[HSE06] TlCu3Co4O12 in Im-3: calculated VBM–CBM gap = 1.95 eV
[HSE06] FeNiSe4 in P2_1/c (remark: doubtful): calculated VBM–CBM gap = 0.84 eV
[HSE06] Be4Pd2Se5S in P-4m2: calculated VBM–CBM gap = 1.38 eV
[r2SCAN] Li3NdY2Se6 in C2/m (remark: 4f levels left out): calculated VBM–CBM gap = 1.90 eV
[r2SCAN] RhRu2O6 in P321: calculated VBM–CBM gap = 0.00 eV
[HSE06] BiOsO4 in Cmcm: calculated VBM–CBM gap = 1.93 eV
[HSE06] TlTaF8 in C2/m: calculated VBM–CBM gap = 4.31 eV
[HSE06] NbW5Mo in Fmm2, +1.5% equibiaxial strain in (001): calculated VBM–CBM gap = 0.00 eV
[rev-vdW-DF2] 1T-PtS2, shear strain of +1.5% between the [1-100] and [0001] directions: calculated VBM–CBM gap = 0.16 eV; vs lab value: unstrained PtS2 (P-3m1): band gap 0.95 eV (layer-type structure)
[HSE06] Li2HgSnSe4 in I-42m: calculated VBM–CBM gap = 1.78 eV; vs lab value: Li2HgSnSe4 (Pmn21): band gap 1.93 eV (single crystal)
[r2SCAN] Nb7Co6Pt2Au4Hg2Sn7 in Amm2: calculated VBM–CBM gap = 0.00 eV
[r2SCAN] ScTi2W2MoC6 in P63/mmc: calculated VBM–CBM gap = 0.00 eV
[HSE06] Sc4SbTe3 in Pmm2: calculated VBM–CBM gap = 0.00 eV
[HSE06] YMnC2 in Cmcm, spins up-up-down-down: calculated VBM–CBM gap = 0.00 eV
[PBEsol] Mg2SSe in I-42d: calculated VBM–CBM gap = 2.83 eV
[HSE06] Mg4Cd2TeSe5 in P1, -2% uniaxial strain along [001]: calculated VBM–CBM gap = 2.66 eV
[r2SCAN+rVV10] Sr4Th8Sn3Bi4Sb5 in P6_3mc: calculated VBM–CBM gap = 0.00 eV
[r2SCAN] La12Ni6O25 in C222: calculated VBM–CBM gap = 0.00 eV
[r2SCAN] Sc6PdSi2 in P-62m: calculated VBM–CBM gap = 0.00 eV
[HSE06] BaSr3Mn4O12 in P-6m2: calculated VBM–CBM gap = 3.48 eV
[r2SCAN] Fe4Pd15Cu in P4/mmm: calculated VBM–CBM gap = 0.00 eV
[HSE03] V2MoO6 in P-31m, with the lattice vectors of Ta2MoO6 (remark: doubtful): calculated VBM–CBM gap = 0.72 eV
[PBEsol] 2H-ZnS, shear strain of +6.75% between the [1-100] and [0001] directions: calculated VBM–CBM gap = 2.03 eV; vs lab value: unstrained ZnS (2H, P63mc): band gap 3.91 eV (2 K, gap at Gamma)
[HSE06] IrSn3S in C2/c: calculated VBM–CBM gap = 0.44 eV